Computed values

r²SCAN with independent particles and G0W0's gap, at long wavelengths gives LiCa3Mg5P5S (P3m1) an independent-particle birefringence Δn in the long-wavelength limit of 0.029 and an index of refraction n(λ → ∞) at the independent-particle level of 2.43.